Computed values

[a hydrogen-like model (on r2SCAN's band mass)] GaNO2Zn2 in Cmc2_1, Zn interstitial (remark: a hydrogen-like estimate): EC − ED = 0.03 eV, depth of the defect's deepest level from the nearer band edge = 0.11 eV